DFT results

r2SCAN+U gives CrTa$_2$O$_5$N [Pc, no. 7] a mean Bader charge (Cr) of 1.89 e, a mean Bader charge (Ta) of 2.96 e, a mean Bader charge (O) of -1.27 e and a mean Bader charge (N) of -1.49 e.